First-principles data

| crystal | space group | case | functional | remark | result |
|---|---|---|---|---|---|
| SrNbVO6 | P3 | free carriers (electrons) | HSE06+SOC | The electrons are so heavy that they may hop rather than move in bands, which the calculation assumes | thermoelectric power (TEP) at 300 K with doping of 1e+18 per cubic centimetre -799 μV K⁻¹; thermoelectric power (TEP) at 300 K with doping of 1e+19 per cubic centimetre -601 μV K⁻¹; thermoelectric power (TEP) at 300 K with doping of 1e+20 per cubic centimetre -402 μV K⁻¹; thermoelectric power (TEP) at 300 K with doping of 1e+21 per cubic centimetre -204 μV K⁻¹ |
| SrPr11MgBr35 | Pm | - | HSE06 | 4f levels left out | calculated energy gap including spin-orbit interaction 2.19 eV |
| RbK2NaBr4 | P2/m | under biaxial strain of +3% in the (001) plane | optPBE-vdW | - | calculated energy band gap 3.95 eV |
| GaAl2BN4 | I-42m | - | PET-OMAD-S (machine-learned potential) | - | wavenumber of the lowest-lying optical phonon at the Brillouin zone centre (negative if imaginary) 268.4 cm⁻¹; lattice thermal conductivity (κxx + κyy + κzz)/3 at 300 K 66.26 W/m·K; κ_lat ⊥ c at 300 K 70.74 W/m·K; κL along the c axis at 300 K 57.31 W/m·K; lattice thermal conductivity (κxx + κyy + κzz)/3 at 300 K with one isotope per element 69.05 W/m·K |
| ScTaAl4 | F-43m | - | r2SCAN | - | average Bader volume per Sc atom 11.3 Å³; average Bader volume per Ta atom 22.4 Å³; average Bader volume per Al atom 16.4 Å³ |
| BaAgF6 | P-1 | neutral Ag vacancy, Ag-rich limit | r2SCAN | - | formation energy before relaxation 9.00 eV; Δμ_tot 1 μ_B |
| La2Sc2CSb2 | I4/mmm | - | r2SCAN | - | ε2^inter(0.5 eV) 38; ε2^inter(0.75 eV) 19; ε2^inter(1 eV) 13; ε2^inter(1.25 eV) 9.5; ε2^inter(1.5 eV) 7.8; ε2^inter(2 eV) 8.0 |
| CaPt2Bi2 | P21/m | - | r2SCAN+rVV10 | - | N(EF) with SOC 0.46 per eV per atom |
| Mg3NF3 | Pm-3m | - | r2SCAN+U, scaled to measurement | - | r2SCAN+U-derived photon energy of Mn(II) emission 1.84 eV |
| NaOsF6 | Fm-3m | - | HSE06 | - | calculated direct band gap 3.76 eV |
| rutile zinc(II) fluoride | P42/mnm | Sc dopant on a Zn site, under the most favorable growth conditions for the defect | r2SCAN with HSE06 band edges | further charges may be stable | defect formation energy ΔHD,q (q = +1, EF = EV) -4.28 eV; defect formation energy ΔHD,q (q = 0, EF = EV) 1.01 eV |
| Sm3InS6 | Pnnm | - | r2SCAN | - | theoretical density 5.63 g/cm³; formation energy with respect to competing phases -14 meV atom⁻¹ |
| La2BiO2 | I4/mmm | - | r2SCAN+rVV10 | - | theoretical density 7.39 g/cm³; formation energy with respect to competing phases -104 meV atom⁻¹; E_coh 6.30 eV atom⁻¹; N(EF) 0.15 per eV per atom |
| Pb2Ge2STe3 | R3m | under biaxial strain of +3.6% in the (0001) plane | r2SCAN | - | atomic volume 30.6 Å³ per atom |
| Hf4W | I4/m | - | PBEsol | - | wavenumber of the lowest-lying optical phonon at the Brillouin zone centre (negative if imaginary) 59.33 cm⁻¹ |
| LiCa2AgBr6 | R3 | uniaxially strained by +3% along [1-100] | r2SCAN | - | strain energy per atom 1.863 meV atom⁻¹; uniaxial stress (+ tensile, − compressive) 0.685 GPa |
| Pm-3m KTaO3(100) on P42/nmc HfO2(001) | - | - | r2SCAN+rVV10 with HSE06 band edges | - | valence-band offset (KTaO3 minus HfO2) 1.02 eV; conduction-band offset (KTaO3 minus HfO2) -1.85 eV |
| K4LiCu3F12 | Im-3m | - | HSE06 | - | calculated energy band gap 1.14 eV |
| RbCuZrTe2S | Cmcm | - | r2SCAN+rVV10 | - | real part of the dielectric function at 633 nm 13; imaginary part of the dielectric constant at a wavelength of 633 nm 6.4 |
| germanium-antimony-tellurium glass (13 at.% Ge, 9 at.% Sb and 78 at.% Te) | - | - | r2SCAN+rVV10 | a learned potential made the glass | harmonic lattice specific heat CV at 100 K 0.173 J/g·K; harmonic lattice specific heat CV at 150 K 0.190 J/g·K; harmonic lattice specific heat CV at 200 K 0.197 J/g·K; harmonic lattice specific heat CV at 250 K 0.201 J/g·K; harmonic lattice specific heat CV at 300 K 0.203 J/g·K; harmonic lattice specific heat CV at 400 K 0.205 J/g·K |
| Na3WO3N | Pmn21 | - | r2SCAN | - | atomisation energy per atom including spin-orbit effects 4.80 eV atom⁻¹ |
| Y2RhAs | Amm2 | - | r2SCAN | - | αs (opaque sample) 50 %; visible light transmittance of a 10 nm film 26 %; energy width ΔE of the hyperbolic window 0.00 eV; mean imaginary part of the interband dielectric function from 800 to 2500 nm 29 |
| In4P2AsSb | P-4m2 | - | PET-OMat-S (machine-learned potential) | - | bulk elastic modulus 48 GPa |
| Ag2GeS3 | Imm2 | free carriers (electrons) | r2SCAN+SOC | The undoped crystal's own electrons and holes change the coefficient by 10 μV/K or more up to 10¹⁸ per cm³ at 300 K, up to 10¹⁹ at 600 K and up to 10¹⁹ at 900 K, and the second set's often at heavier doping and lower temperature too. Those values hang on the gap, and on giving electrons and holes the same relaxation time. r2SCAN usually makes a gap too narrow. HSE06 gives these bands a gap of 0.80 eV | (PF/τ)_max (300 K, abs(S) ≥ 100 μV/K) 1.6 ×10¹⁰ W/(m K² s); (PF/τ)_max (600 K, abs(S) ≥ 100 μV/K) 25 ×10¹⁰ W/(m K² s) |
| scandium zirconate (Sc4Zr3O12) | P-1 | - | HSE06 | - | calculated energy band gap 5.82 eV |
| AgCu2AsS4 | I-42m | - | r2SCAN | - | rate of change of the band gap with pressure 42.5 meV/GPa; calculated band gap volume deformation potential -3.15 eV; calculated logarithmic volume derivative of the minimum direct bandgap -3.15 eV; hydrostatic bulk modulus 74.2 GPa |
| Sr2Sb2O2S3 | C2/m | holes | HSE06+SOC | - | thermoelectric power (TEP) at 900 K with doping of 1e+18 per cubic centimetre 628 μV K⁻¹; thermoelectric power (TEP) at 900 K with doping of 1e+19 per cubic centimetre 430 μV K⁻¹; thermoelectric power (TEP) at 900 K with doping of 1e+20 per cubic centimetre 243 μV K⁻¹; thermoelectric power (TEP) at 900 K with doping of 1e+21 per cubic centimetre 100 μV K⁻¹ |
| Zn6PtO8 | Pnnm | - | HSE06 | - | E_form -1.33 eV atom⁻¹ |
| Sn8Ge7Si | P3m1 | neutral Sn vacancy (site 4 of 8), 48-atom supercell, referenced to the pure elements | r2SCAN | - | E_form 1.00 eV |
| GdSn2 | Cmcm | - | r2SCAN | - | maximum integrated spin magnetization within an atomic sphere 7.18 μ_B |
| Cu3MgFe2O8 | R-3m | - | r2SCAN+U | - | CIE 1976 lightness 60; a* value -9; b* (CIELAB color) 6; CIELAB chroma C* 11 |
| SnC5ONH4SCl | P-1 | recoil-free γ-ray resonance absorption by tin-119 | r2SCAN+rVV10 | - | isomeric shift of Sn referred to CaSnO3 or SnO2 3.43 mm/s; Sn quadrupole splitting 2.10 mm/s; tin electric field gradient (Vzz) -24.8 ×10²¹ V/m²; tin electric field gradient (EFG) asymmetry parameter 0.36 |